Computed values

crystal  space group  functional  remark  result
NbSbO5  #9  r2SCAN meta-GGA  -  electron self-trapping energy 0.10 eV; depth of the self-trapped electron's level 1.14 eV
Sr2SnO4  #64  r2SCAN meta-GGA  no self-trapped carrier was found  electron self-trapping energy 0.00 eV
CaGeO3 perovskite  #62  r2SCAN meta-GGA  no self-trapped carrier was found  electron self-trapping energy 0.00 eV